orthorhombic Ru2Si3 by revPBE → formation energy -0.60 eV atom⁻¹
triclinic BGaO5Si in P1 by r2SCAN → cell volume per atom 10.6 Å3/atom
trigonal CaNi2P2Y in P-3m1 by r2SCAN → Fermi-level DOS projected onto Ca 3d orbitals (per eV per Ca atom) 0.13, Fermi-level DOS projected onto Y 4d orbitals (per eV per Y atom) 0.26, Fermi-level DOS projected onto Ni 3d orbitals (per eV per Ni atom) 0.34, Fermi-level DOS projected onto P 3p orbitals (per eV per P atom) 0.20
orthorhombic Ba3CrO6 in Cmc21, free carriers (electrons) by HSE06 + SOC (remark: The electrons are so heavy that they may hop rather than move in bands, which the calculation assumes) → maximum power factor per unit relaxation time (PF/τ) at room temperature 5.0 ×10¹⁰ W/(m K² s), maximum power factor per unit relaxation time (PF/τ) at 600 K 3.9 ×10¹⁰ W/(m K² s), maximum power factor per unit relaxation time (PF/τ) at 900 K 2.9 ×10¹⁰ W/(m K² s)